First-principles data

At the HSE06 level, MgGaAs (Cmcm) shows a theoretical band-gap energy of 0.0 eV.
According to r2SCAN, GaZrF₅ (P2₁/c) has a position of the strongest infrared absorption band of 418 cm⁻¹, an integrated intensity of the strongest infrared absorption band of 667 km/mol, a summed IR intensity ΣI_IR of 3063 km/mol and a highest polar longitudinal optical phonon frequency of 593 cm⁻¹.